formula & space group & case & method & remark & top zone-centre optical mode [cm⁻¹] \\
\hline
hcp Ag & P6$_3$/mmc & -2% (11-20) biaxial strain & HSE06 hybrid DFT & without LO-TO splitting & 175 \\
Cr6FePt5 & Immm & - & PET-OMat-S (machine-learned potential) & without LO-TO splitting & 292 \\